DFT results

| Formula | Symmetry | Case | Method | Remark | Result |
|---|---|---|---|---|---|
| zircon-type SmAsO4 | - | free carriers (electrons) | r2SCAN + spin-orbit coupling | - | Seebeck coefficient at 600 K (doping 1e+18 per cm³) -487 μV/K; Seebeck coefficient at 600 K (doping 1e+19 per cm³) -292 μV/K; Seebeck coefficient at 600 K (doping 1e+20 per cm³) -120 μV/K |
| O6 Pb3 Ti1 | No. 36 | free carriers (electrons) | HSE06 + spin-orbit coupling | - | Seebeck coefficient at 600 K (doping 1e+18 per cm³) -541 μV/K; Seebeck coefficient at 600 K (doping 1e+19 per cm³) -345 μV/K; Seebeck coefficient at 600 K (doping 1e+20 per cm³) -167 μV/K; Seebeck coefficient at 600 K (doping 1e+21 per cm³) -48 μV/K |
| CuAs3O8 | C2/m | electrons | HSE06 + spin-orbit coupling | - | Seebeck coefficient at 600 K (doping 1e+18 per cm³) -533 μV/K; Seebeck coefficient at 600 K (doping 1e+19 per cm³) -336 μV/K; Seebeck coefficient at 600 K (doping 1e+20 per cm³) -152 μV/K; Seebeck coefficient at 600 K (doping 1e+21 per cm³) -38 μV/K |
| Rb2 S2 | No. 189 | free carriers (electrons) | r2SCAN + spin-orbit coupling | - | Seebeck coefficient at 600 K (doping 1e+18 per cm³) -568 μV/K; Seebeck coefficient at 600 K (doping 1e+19 per cm³) -372 μV/K; Seebeck coefficient at 600 K (doping 1e+20 per cm³) -191 μV/K; Seebeck coefficient at 600 K (doping 1e+21 per cm³) -89 μV/K |
| double half-Heusler Ti2Ni2InSb | - | free carriers (electrons) | r2SCAN + spin-orbit coupling | The undoped crystal's own electrons and holes change the coefficient by 10 μV/K or more up to 10¹⁹ per cm³ at 600 K and up to 10²⁰ at 900 K, and the second set's often at heavier doping and lower temperature too. Those values hang on the gap, and on giving electrons and holes the same relaxation time. HSE06 gives these bands a gap of 0.60 eV | Seebeck coefficient at 600 K (doping 1e+18 per cm³) -233 μV/K; Seebeck coefficient at 600 K (doping 1e+19 per cm³) -444 μV/K; Seebeck coefficient at 600 K (doping 1e+20 per cm³) -294 μV/K; Seebeck coefficient at 600 K (doping 1e+21 per cm³) -118 μV/K |
| Cu2 Se3 Si1 Te1 Zn1 | No. 8 | holes in the valence band | HSE06 + spin-orbit coupling | - | Seebeck coefficient at 600 K (doping 1e+18 per cm³) 572 μV/K; Seebeck coefficient at 600 K (doping 1e+19 per cm³) 378 μV/K; Seebeck coefficient at 600 K (doping 1e+20 per cm³) 211 μV/K; Seebeck coefficient at 600 K (doping 1e+21 per cm³) 110 μV/K |
| Ag2 Hg1 Se2 Si1 Te2 | No. 5 | holes in the valence band | HSE06 + spin-orbit coupling | - | Seebeck coefficient at 600 K (doping 1e+18 per cm³) 578 μV/K; Seebeck coefficient at 600 K (doping 1e+19 per cm³) 384 μV/K; Seebeck coefficient at 600 K (doping 1e+20 per cm³) 223 μV/K; Seebeck coefficient at 600 K (doping 1e+21 per cm³) 108 μV/K |